DFT results

r2SCAN+rVV10 predicts that LaCrSb3 (010) (space group Pbcm) (Sb termination above a half layer of La2Sb2 and 2 Cr) has a vacuum work function of 4.28 eV.
DFT-r2SCAN gives Sc2MgRh5Si2 (space group P4/mbm) an ε2^inter(0.5 eV) of 69, an ε2^inter(0.75 eV) of 46, an ε2^inter(1 eV) of 33, an ε2^inter(1.25 eV) of 33, an ε2^inter(1.5 eV) of 22 and an ε2^inter(2 eV) of 15.
DFT-r2SCAN predicts that CaPtSn (space group P-62m) has an average Bader charge of Ca of 1.39 e, an average Bader charge of Pt of -1.54 e and an average Bader charge of Sn of 0.14 e.
r2SCAN+U gives O3-type NaCrO2 (10-11) (a half layer of Na termination above O) a surface relaxation Δz of the outer Na atoms (relative to the slab center, outward positive) of 0.11 Å.
RPA+ on r2SCAN's orbitals predicts that Zn_i diffusion in hexagonal La2O3 (q = +2) (remark: The lowest form's or the saddle's largest moves, in the smaller cell and then in HSE06, add up to over 0.8 Å, so HSE06's value is less sure; this method missed its lab check) has a migration energy within the (0 0 1) plane of 0.33 eV.
DFT-r2SCAN gives Ba8RhAu2In (space group P2/m) a g(EF) of 0.84 per eV per atom.
DFT-r2SCAN predicts that Sr2CdP2 (space group Cmc21) has an atomic volume of 27.1 Å³ per atom.
DFT-r2SCAN gives Ru6SiP3 (space group P21/m) an electron occupation of the 4d subshell per ruthenium atom of 7.4, a Ru 4d-band center vs. EF (occupied states) of -2.80 eV, an electron occupation of the 3p subshell per silicon atom of 2.6, a Si 3p-band center vs. EF (occupied states) of -4.42 eV, an electron occupation of the 3p subshell per phosphorus atom of 3.2 and a P 3p-band center vs. EF (occupied states) of -5.49 eV.
r2SCAN+rVV10 gives cubic YPd3(110)/pyrochlore Gd2Ti2O7(110) (remark: this method failed a lab check: work of separation) a W_sep of 1.24 J m⁻².
r2SCAN+SOC gives HfMoN2 (space group P312) a mean density of states in a window of roughly ±0.4 eV centred on EF of 0.317 states/eV per atom.
DFT-r2SCAN predicts that BaPd4Sn12 (space group Im-3) has a N(EF) with SOC of 0.43 per eV per atom.
DFT-r2SCAN gives TiAu4 (space group I4/m) (+1.5% uniaxial strain along [100], other dimensions held) a mean density of states in a window of roughly ±0.2 eV centred on EF of 0.648 states/eV per atom, an E_strain of 2.292 meV/atom and an axial stress under uniaxial loading (tensile positive) of 2.843 GPa.
DFT-r2SCAN predicts that LaNi5Sn (space group P63/mmc) has a modulus of rigidity of 47.0 GPa, a Young's modulus E of 127 GPa, a ν of 0.35, a density ρ of 8.86 g cm⁻³, a bulk modulus B of 139 GPa and a universal anisotropy index A^U of 0.62.
HSE06 with spin–orbit coupling predicts that free holes in CsYZnSe3 (space group Cmcm) has a Seebeck coefficient α for a doping density of 1e+18/cm³ at 600 K of 587 uV/K, a Seebeck coefficient α for a doping density of 1e+19/cm³ at 600 K of 391 uV/K, a Seebeck coefficient α for a doping density of 1e+20/cm³ at 600 K of 206 uV/K and a Seebeck coefficient α for a doping density of 1e+21/cm³ at 600 K of 66 uV/K.
DFT-r2SCAN predicts that PaPuS3 (space group Pnma) has a heat of formation of -2.06 eV atom⁻¹.
r2SCAN+U shifted to the HSE06 gap gives MgVP2O7 (space group C2) a direct absorption onset at α = 1 μm⁻¹ of 4.58 eV, a calculated E_onset − Eg of 0.36 eV, a direct absorption onset at α = 10 μm⁻¹ of 7.99 eV, a direct contribution to the absorption coefficient at 589 nm of 0.00 per μm and a photovoltaic efficiency limit of a 0.5 μm film from direct optical transitions of 0.0 %.